With DFT (PBE), we obtain for PbCdHgZn3Se6 (space group Cm) a volume of the conventional unit cell of 650.3 Å³, a number of formula units Z of 2 and a volume per atom of 27.10 Å³.

Calculations on monoclinic Ga₂ScAl₃N₄P₂ (space group Cm) with r2SCAN meta-GGA yield a conventional cell volume of 345.0 Å³ and a number of atoms in the cell of 24.